First-principles data

With r2SCAN+U, scaled to measurement, we obtain for Mg3O6Te [C2/c] a r²SCAN+U emission energy E_em of Mn²⁺ of 2.32 eV. With r2SCAN+U, scaled to measurement, we obtain for InN4PZn2 [Pc] a r²SCAN+U emission energy E_em of Mn²⁺ of 2.25 eV.